Simulation summary

Q: What does r2SCAN give for WFeP2 [P63/mmc] (remark: metallic, and in good metals electrons carry most of the heat)?
A: The speed of longitudinal sound waves is 6.36 km s⁻¹, the sound velocity vT (shear mode) is 3.84 km s⁻¹, the mean sound speed is 4.24 km s⁻¹, the characteristic Debye temperature Θ is 531 K and the κL,min is 1.4 W/(m·K).

Task: estimate the r2SCAN+rVV10 result for Bi4In [C2/m] (remark: metallic, and in good metals electrons carry most of the heat).
Answer: speed of longitudinal sound waves 1.96 km s⁻¹, sound velocity vT (shear mode) 0.80 km s⁻¹, mean sound speed 0.91 km s⁻¹, characteristic Debye temperature Θ 83 K and κL,min 0.19 W/(m·K)